PET-OMat-S (machine-learned potential) run on Ni5CuSn6 [P-3m1] finished: unit-cell volume = 212.5 Å³, number of formula units Z = 1, volume per atom = 17.71 Å³
MEAM (force field) run on Fe3CoNi6 [P21/m] finished: unit cell volume (Z = 2) = 226.6 Å³
r2SCAN meta-GGA run on MgSnO3 [P21/m] finished: volume of the unit cell = 130.6 Å³, number of atoms in the cell = 10
Tersoff (force field) run on ST12 Ge finished: unit cell volume (12 atoms) = 261.4 Å³, volume per atom = 21.78 Å³
AM05 run on La5Ge3 [P63/mcm] finished: unit-cell volume (16 atoms) = 467.2 Å³
GGA-PBEsol run on Ga3AlN4 [Cm] finished: unit-cell volume (32 atoms) = 356.3 Å³
r2SCAN meta-GGA run on Ga2MoO6 [Pbcn] finished: unit-cell volume (36 atoms) = 376.9 Å³
r2SCAN meta-GGA run on MgCdZnS3 [P3m1] finished: volume of the conventional unit cell = 134.8 Å³, number of atoms in the cell = 6, volume per atom = 22.46 Å³
r2SCAN meta-GGA run on ZnTi6N4 [P63/mmc] finished: conventional cell volume = 253.9 Å³, number of formula units Z = 2, volume per atom = 11.54 Å³
DFT-LDA run on GeBiSbSe4 [I-4m2] finished: unit cell volume (Z = 2) = 360.9 Å³, volume per atom = 25.78 Å³
MACE-MPA-0 (machine-learned potential) run on hcp Li [P63/mmc] finished: cell volume (2 atoms) = 39.93 Å³, volume per atom = 19.96 Å³
r2SCAN+rVV10 run on C18H14Cl2PdSe2 [P-1] finished: unit-cell volume = 836.9 Å³, number of formula units Z = 2
r2SCAN meta-GGA run on PbTiO2S [P4/mmm] finished: volume of the unit cell = 76.68 Å³, number of formula units Z = 1
r2SCAN meta-GGA run on Ta8V3Mo [I4mm] finished: unit cell volume = 400.4 Å³, number of formula units Z = 2
r2SCAN meta-GGA run on TiV2MoN2 [Imm2] finished: unit cell volume = 134.6 Å³, number of atoms in the cell = 12, volume per atom = 11.21 Å³
r2SCAN meta-GGA run on Pb4CGe3 [P3m1] finished: volume of the unit cell (8 atoms) = 221.0 Å³
PBE+D3 run on Ti4O7 [P-1] finished: cell volume V (Z = 2) = 231.2 Å³
r2SCAN+rVV10 run on InGaSe3 [P61] finished: volume of the conventional unit cell (Z = 6) = 796.2 Å³
r2SCAN+rVV10 run on HgWI6 [P-1] finished: cell volume (16 atoms) = 579.2 Å³
PBEsol+D3(BJ) run on Al5BiAs2Se3 [Pmm2] finished: cell volume = 269.6 Å³, number of formula units Z = 1
vdW-DF-cx run on HfPd [Pmma] finished: cell volume = 70.45 Å³, number of atoms in the cell = 4
GGA-PBEsol run on SnClF [P63/mmc] finished: unit cell volume (6 atoms) = 186.4 Å³
PET-OMat-S (machine-learned potential) run on Al3PAsSb [P3m1] finished: unit cell volume (Z = 1) = 148.1 Å³, volume per atom = 24.68 Å³
HSE12s run on CsNO3 [R3m] finished: unit cell volume (hexagonal axes, 15 atoms) = 320.9 Å³